Computed values

r²SCAN run on VNb5N6 (space group R32) finished: volume of the conventional unit cell (hexagonal axes, Z = 3) = 378.2 Å³, volume per atom = 10.51 Å³
GGA-PBEsol run on delta-AuSn (space group P63/mmc) finished: unit cell volume (Z = 2) = 90.18 Å³, volume per atom = 22.54 Å³
r²SCAN-L run on Rb2HfF6 (rubidium hexafluorohafnate) (space group P-3m1) finished: unit cell volume (Z = 1) = 151.1 Å³, volume per atom = 16.79 Å³
r²SCAN run on Hf2CuB3 (space group P-3m1) finished: unit cell volume (12 atoms) = 137.8 Å³, volume per atom = 11.48 Å³
r²SCAN+D3(BJ) run on Xe (xenon) (space group Im-3m) finished: unit cell volume = 125.8 Å³, number of atoms in the cell = 2
PBEsol+SOC run on HfAl2Si (space group I-4m2) finished: cell volume = 127.6 Å³, number of formula units Z = 2
r²SCAN run on GaScInN3 (space group Cc) finished: unit cell volume = 330.8 Å³, number of atoms in the cell = 24
r²SCAN run on ZrNi2Si2 (space group Fmmm) finished: unit cell volume (Z = 4) = 271.2 Å³
MACE-MPA-0 (machine-learned potential) run on CoNi3Sn4 (space group P2/m) finished: cell volume = 140.1 Å³, number of atoms in the cell = 8
GGA-PBEsol run on RaPdO3 (space group P63mc) finished: unit cell volume = 155.1 Å³, number of atoms in the cell = 10
PET-OMAD-S (machine-learned potential) run on monoclinic hafnia finished: cell volume V = 135.9 Å³, number of atoms in the cell = 12
r²SCAN run on ZnGa2AsPO7 (space group R3) finished: unit cell volume (hexagonal axes, 36 atoms) = 484.7 Å³
GGA-PBE run on Hg6S3Se2Te (space group P3m1) (remark: doubtful) finished: unit cell volume = 358.5 Å³, number of formula units Z = 1
revPBE run on BaSr2Zn3O6 (space group C2) finished: volume of the unit cell = 399.4 Å³, number of atoms in the cell = 24
MACE-MPA-0 (machine-learned potential) run on β-manganese dioxide (remark: not the ground state) finished: unit-cell volume (Z = 2) = 58.69 Å³
r²SCAN run on Sc8Si4TeSe3 (space group R-3m) finished: unit cell volume (hexagonal axes) = 1023 Å³, number of formula units Z = 3